Simulation summary

When a (303̄1)-oriented surface of CaCu5-type LaNi₅ is calculated with r2SCAN meta-GGA, the γ_surf is 1.86 J/m2.